With r²SCAN+rVV10, we obtain for NaLiTl$_2$Cl$_4$ (Imma, #74) an energy above the convex hull of 69 meV/atom, a cohesive energy E$_c$ of 3.20 eV/atom, a ρ$_{calc}$ of 4.75 g cm⁻³ and an E$_{form}$ (SOC) of -1.563 eV/atom.

Calculations on LiKHgTe (F$\bar{4}$3m, #216) with hybrid DFT (HSE06) yield an average volume per atom of 30.0 A^3/atom.

With DFT-PBEsol, we obtain for Sr2Ag (Pnnm) (at 2 GPa) a softest optical mode frequency at q = 0 (negative if unstable) of 33.76 cm^-1.

With hybrid DFT (HSE06), we obtain for B20 RuGe (P213) (temperature: 300) a c-axis κ$_l$ at room temperature obtained by solving the BTE at the HSE06 level of 11.69 W/m-K.

Calculations on Ni$_5$SiB$_2$ (I4/mcm, #140) with the RPA on the bulk modulus (on r²SCAN's orbitals) yield a RPA bulk modulus of 207 GPa.

With WC, we obtain for MgScCuZn (F$\bar{4}$3m, #216) a ΔH$_f$ of -0.26 eV/atom.

With r²SCAN+rVV10, we obtain for Dy$_2$GeI$_2$ (P$\bar{3}$m1, #164) an ab-plane effective electron mass of 0.23 m_0 and an electron mass parallel to the c-axis of 1.3 m_0.

With r²SCAN+U, we obtain for ZnFeSiO$_4$·H$_2$O (Cc, #9) a magnetic moment per atom of 0.00 μB/atom.

With DFT (r2SCAN), we obtain for DyAsO4 (I41/amd) (at 300 K) a phonon thermal conductivity (κ$_{ph}$) of 11 W/m-K, a κ$_L$ (isotopically pure) of 11 W/m-K, a κ$_L$ at 100 nm grain size of 6.8 W/m-K, a thermal diffusivity due to phonons of 4.7 mm²/s, a constant-volume volumetric heat capacity ρc_v of 2.34 MJ/(m³ K) and a heat-capacity-weighted anharmonic linewidth-to-frequency ratio in percent of 1.3.

Calculations on a neutral Si vacancy in Sr3SiO5 (P4/ncc) (Si-rich) with DFT (r2SCAN) yield a ΔM$_{net}$ of 0.0 Bohr magnetons.

With DFT (r2SCAN), we obtain for CeAs$_2$P$_3$ (P2$_1$/m, #11) a principal component of the electric field gradient at the arsenic site of -27.0 ×10²¹ V/m², an EFG asymmetry parameter η at the As site of 0.60, a magnitude of C$_Q$(As) of 203 MHz and a frequency of the uppermost As NQR line of 107 MHz.

Calculations on the Pd$_{\mathrm{Ti}}$ defect in NiAs-type TiSe (1/18 substitution) with hybrid DFT (HSE06) yield an energy of substitution of 1.69 eV.

With hybrid DFT (HSE06), we obtain for Mg$_2$SnGeN$_4$ (Pmn2$_1$, #31) a calculated lowest direct bandgap of 2.73 eV, a calculated E$_g$ (with SOC) of 2.73 eV and a calculated minimum vertical band gap in the presence of SOC of 2.73 eV.

Calculations on La$_4$SiN$_2$ (Cmcm, #63) with DFT (r2SCAN) yield a K$_0$ of 77 GPa.

With DFT-PBEsol, we obtain for ScPt$_2$Ni (P4/mmm, #123) a softest optical mode frequency at q = 0 (negative if unstable) of 114.4 cm^-1.

Calculations on Ba$_2$Pd$_3$PtIn$_4$ (P$\bar{4}$m2, #115) with DFT (r2SCAN) yield a principal component of the electric field gradient at the barium site of 1.58 ×10²¹ V/m², a magnitude of C$_Q$(Ba) of 9.02 MHz and a frequency of the uppermost Ba NQR line of 4.52 MHz.